First-principles data

## Ti2SiC (space group P63/mmc, #194), Mg_{i}
r2SCAN results
intercalation voltage for one added Mg atom: -1.16 V
relaxation volume of one Mg interstitial: 17.3 Å^3
difference in total cell magnetic moment (with minus without one interstitial Mg atom): 0.00 μ_B